DFT results

Compound; Symmetry; Functional; Result
TiKPI; R3m, No. 160; MACE-MPA-0 (machine-learned potential); "conventional cell volume (hexagonal axes) 330.1 Å³; number of formula units Z 3; volume per atom 27.51 Å³"
Li5Sn2; R-3m; DFT (r2SCAN); unit cell volume (hexagonal axes, 21 atoms) 378.8 Å³